orthorhombic SnWO4(010) on top of rhombohedral NaN3(01-12) by r²SCAN+rVV10 → ideal work of separation 0.20 J m⁻², shortest interatomic distance across the interface 3.13 Å, interface dipole potential 0.44 eV
tetragonal NbPd3(001) on top of cubic Co2MnSi(110) by r²SCAN+rVV10 → ideal work of separation 4.61 J m⁻², shortest interatomic distance across the interface 2.28 Å, contact potential difference Φ(NbPd3) − Φ(Co2MnSi) 0.0444 eV